Simulation summary

When Cu(OH)F in Pc is calculated with r²SCAN, the ρ$_{calc}$ is 4.59 g/cc, the formation energy with respect to competing phases is 23 meV per atom and the E$_{coh}$ per atom is 3.77 eV atom⁻¹.